[PBEsol+DMFT] Cr3N (space group P6_322, #182): largest paramagnetic-state d-shell local moment at long times = 0.381 μ_B, max. d-shell μ_inst = 2.063 μ_B, quasiparticle mass enhancement = 1.484